Within a test of r2SCAN's magnetic order (no splitting calculated), Ba2Mn2OSe2F2 (I4/mmm) is found to have a mean altermagnetic spin-splitting energy calculated with the HSE06 hybrid functional of 0.000 eV.
Ca2CrO4 (Pna21) was studied in a test of r2SCAN+U's magnetic order (no splitting calculated) (remark: not an altermagnet), where its mean altermagnetic spin-splitting energy calculated with the HSE06 hybrid functional equals 0.000 eV.
Mn3Cu2Se4 (Pna21, no. 33) was studied in a study of an altermagnet's splitting in HSE06 (with r2SCAN's k-mesh correction) (remark: from a coarse k-mesh), where its mean altermagnetic spin-splitting energy calculated with the HSE06 hybrid functional equals 0.017 eV.
Ba2Sr2MnFeTaWO12 (P-4) was studied in a test of r2SCAN's magnetic order (no splitting calculated) (remark: not an altermagnet), where its mean altermagnetic spin-splitting energy calculated with the HSE06 hybrid functional equals 0.000 eV.